| crystal | symmetry | functional | energy above the convex hull [meV atom⁻¹] | cohesive energy per atom [eV/atom] | DOS at E_F [per eV per atom] | Sommerfeld parameter γ from the bare DOS at E_F [mJ/(mol K²)] | volumetric mass density [g/cc] |
|---|---|---|---|---|---|---|---|
| Mg-Fe-Rh-Al compound MgFe2Rh4Al | P4/mmm, tetragonal | r2SCAN | 0.0 | 5.15 | 0.10 | 1.84 | 8.79 |